tetragonal LaCuOTe in P4/nmm, electrons as charge carriers; HSE06+SOC; Seebeck coefficient α for a doping density of 1e+18/cm³ at room temperature: -406 μV K⁻¹; Seebeck coefficient α for a doping density of 1e+19/cm³ at room temperature: -216 μV K⁻¹; Seebeck coefficient α for a doping density of 1e+20/cm³ at room temperature: -116 μV K⁻¹; Seebeck coefficient α for a doping density of 1e+21/cm³ at room temperature: -80 μV K⁻¹
cubic CaSiO3 perovskite, substitutional titanium impurity at the calcium site (Ti(Ca)), sublattice concentration 1/8; DFT (r2SCAN); substitution energy: 3.77 eV
rhombohedral AcGaF6 in R-3m, at a pressure of 4 GPa; hybrid DFT (HSE06); ΔV/V0: -3.458 %
tetragonal BaMg2InGe in I4mm; DFT (r2SCAN); Ba 5d projected DOS at the Fermi level (states/eV per Ba atom): 0.35; In 5s projected DOS at the Fermi level (states/eV per In atom): 0.020; In 5p projected DOS at the Fermi level (states/eV per In atom): 0.65; Ge 4s projected DOS at the Fermi level (states/eV per Ge atom): 0.018; Ge 4p projected DOS at the Fermi level (states/eV per Ge atom): 0.18
Sr3Cu2O6 in I4/mmm; DFT (r2SCAN); total magnetic moment per atom: 0.00 Bohr magnetons per atom
Mg5ZrPd6 in Immm, (001) surface, ending in Mg2Pd2 over MgZrPd2; DFT (r2SCAN); direction-averaged surface stress (tensile positive): 1.2 N/m
FeTa3S6 in P6322; DFT (r2SCAN); NN Fe–S separation: 2.45 Å; NN Ta–S separation: 2.47 Å
orthorhombic IrPtZnGa in Pmmm; DFT (r2SCAN); number of 5d electrons per iridium atom in filled states: 8.3; occupied Ir 5d band centre relative to EF: -2.86 eV; number of 5d electrons per platinum atom in filled states: 9.1; occupied Pt 5d band centre relative to EF: -3.86 eV; number of 3d electrons per zinc atom in filled states: 10; occupied Zn 3d band centre relative to EF: -7.55 eV
monoclinic C18H32CdN6O8 in C2, oxygen vacancy defect (v(O)), 4c site (0.04, 0.62, 0.17), in equilibrium with the host's decomposition products; r²SCAN+rVV10 with HSE06 band edges; ΔHf (EF = E_VBM + Eg/2): 1.95 eV
monoclinic La4AgTe2Se in P2/m; hybrid DFT (HSE06); calculated VBM–CBM gap: 0.00 eV
LiNbO3-type ZnSnO3 in R3c, V substituting for Sn, 1 in 8; LC-ωPBE; net spin magnetisation per cell: 1 μB; max. atomic spin moment ms: 1.074 μB
orthorhombic BaGa2Se4 in Cccm, barium vacancy defect (v(Ba)), under the most favorable growth conditions for the defect; r²SCAN+rVV10 with HSE06 band edges (remark: further charges may be stable); ΔHf (EF = E_VBM + Eg/2): 1.00 eV